Formula & Space group & System & Theory & Remark & Result \\
\hline
trigonal Ba2Pt & P-3m1 & - & r2SCAN+rVV10 & - & DOS at EF with SOC 0.45 per eV per atom \\
tetragonal potassium zinc pyrophosphate (K2ZnP2O7) & P42/mnm & at 300 K & r2SCAN & - & frequency below which phonons contribute 50% of κL in 100 nm grains 48 cm^-1; frequency below which phonons contribute 90% of κL in 100 nm grains 212 cm^-1 \\
HfO2–Al2O3–MgO glass (74.6 mol% HfO2, 13 mol% Al2O3, 12.4 mol% MgO) & - & - & r2SCAN+rVV10 & a learned potential made the glass & Cahill minimum lattice thermal conductivity at 300 K 1.0 W/mK; Cahill-Pohl minimum thermal conductivity at high temperature 1.2 W/mK; speed of sound (longitudinal) 5.24 km s⁻¹; transverse sound velocity 2.74 km s⁻¹ \\
PdPtCu2 & Cmmm & - & r2SCAN & metallic, and in good metals electrons carry most of the heat & ratio of bulk to shear moduli (K/G) 3.48; longitudinal elastic wave velocity (vl) 4.50 km s⁻¹; transverse speed of sound 2.05 km s⁻¹; mean sound velocity vm 2.31 km s⁻¹; Debye temperature θD 290 K; minimum phonon thermal conductivity 0.85 W/mK \\
EuAlF5 & Immm & - & r2SCAN & - & enthalpy of formation -3.92 eV atom⁻¹ \\
tetragonal CsK2NbO4 & I-42m & - & r2SCAN & - & average partial charge on cesium by Bader partitioning 0.86 e; average partial charge on potassium by Bader partitioning 0.85 e; average partial charge on niobium by Bader partitioning 2.61 e; average partial charge on oxygen by Bader partitioning -1.29 e \\
Fe56Ta16Si12B16 glass (at.%) & - & - & r2SCAN & a learned potential made the glass & constant-volume specific heat (harmonic approximation, 100 K) 0.178 J/(g K); constant-volume specific heat (harmonic approximation, 150 K) 0.247 J/(g K); constant-volume specific heat (harmonic approximation, 200 K) 0.288 J/(g K); constant-volume specific heat (harmonic approximation, 250 K) 0.313 J/(g K); constant-volume specific heat (harmonic approximation, 300 K) 0.330 J/(g K); constant-volume specific heat (harmonic approximation, 400 K) 0.350 J/(g K) \\
cubic ScCoRuAl & F-43m & - & r2SCAN with spin–orbit coupling & - & Ru orbital moment for magnetization along [110] 0.000 μ_B \\
Al(001) deposited on rock salt-type MgO(001) & - & - & r2SCAN+rVV10 with HSE06 band edges & - & n-type barrier height 3.59 eV \\
monoclinic YMgNi & C2/m & - & r2SCAN & - & DOS(EF) 0.67 per eV per atom \\
orthorhombic NbPt3 & Pmmn & - & r2SCAN & - & largest Pt–ligand distance in the first coordination shell 2.846 Å \\
orthorhombic Sr6Co(CN2)2N3 & P21212 & - & r2SCAN & - & average vibrational frequency of the strontium atoms 130 cm^-1; average vibrational frequency of the cobalt atoms 207 cm^-1; average vibrational frequency of the carbon atoms 859 cm^-1; average vibrational frequency of the nitrogen atoms 455 cm^-1 \\
NiCo4VS8 & R3m & neutral S vacancy, site 9b at 0.18 0.82 0.2, S-rich & r2SCAN & - & defect formation energy 2.61 eV \\
monoclinic ordered Sc0.5In0.5N & P2/m & - & LDA & doubtful & directionally averaged hole effective mass (harmonic mean) 0.612 m_0 \\
monoclinic LiAmSiO4 & P21/c & - & r2SCAN & - & number of electrons in occupied 6d states per Am atom 1.1; band center ε_6d − E_VBM of occupied Am states -4.79 eV; number of electrons in occupied 5f states per Am atom 6.2; band center ε_5f − E_VBM of occupied Am states -0.54 eV; number of electrons in occupied 3p states per Si atom 0.9; band center ε_3p − E_VBM of occupied Si states -5.78 eV \\
trigonal AlGeTe3 & P-31m & - & AK13 & - & calculated direct gap Eg,dir 1.765 eV \\